Calculated properties

lithium chromium oxide LiCrO2 (No. 15) by r²SCAN+U → energy of the lowest non-altermagnetic order relative to the lowest altermagnetic order -9.2 meV per magnetic atom